| compound | space group | method | average electron effective mass [m_0] |
|---|---|---|---|
| C14H9Cl2N | P-1, triclinic | r²SCAN+rVV10 | 12.00 |